Calculated properties

Ag9In4 with Zn on 2 of 16 In sites
functional: r²SCAN
volume change on forming from the elements: -5.51 %
heat of formation: -0.0530 eV/atom
energy above competing phases: -0.0016 eV/atom

cubic Ti4AgTe8 (F-43m)
functional: r²SCAN+rVV10
energy above hull: 61 meV/atom
cohesive energy: 4.00 eV/atom
states at Fermi level: 0.25 per eV per atom
unenhanced Sommerfeld coefficient: 7.7 mJ/(mol K²)
density: 6.01 g/cm³
formation energy with spin-orbit coupling: -0.701 eV/atom